Simulation summary

| Compound | Symmetry | Method | Result |
|---|---|---|---|
| YCu6In6 | Immm | r2SCAN meta-GGA | hull distance 0.0 meV/atom; E_coh 3.42 eV atom⁻¹; electronic density of states at the Fermi level N(EF) 0.22 per eV per atom; γ_bare 6.8 mJ/(mol K²); theoretical density 8.50 g/cm³ |
| HfTi5Zn6 | Immm | r2SCAN meta-GGA | hull distance 35 meV/atom; E_coh 3.44 eV atom⁻¹; electronic density of states at the Fermi level N(EF) 0.27 per eV per atom; γ_bare 7.7 mJ/(mol K²); theoretical density 7.15 g/cm³; DFT+SOC formation energy -0.225 eV atom⁻¹ |
| NiCu2Zn | I-4m2 | r2SCAN meta-GGA | hull distance 27 meV/atom; E_coh 3.58 eV atom⁻¹; electronic density of states at the Fermi level N(EF) 0.30 per eV per atom; γ_bare 2.88 mJ/(mol K²); theoretical density 9.05 g/cm³ |
| orthorhombic Pt3Pd3Ni2 | Immm, #71 | r2SCAN meta-GGA | hull distance 22 meV/atom; E_coh 4.90 eV atom⁻¹; electronic density of states at the Fermi level N(EF) 0.77 per eV per atom; γ_bare 14.56 mJ/(mol K²); theoretical density 15.08 g/cm³; DFT+SOC formation energy -0.070 eV atom⁻¹ |